Simulation summary

compound	symmetry	method	unit cell volume (Z = 2) [Å³]
GdRu4Si4	P4/nmm	GGA-PBE	271.3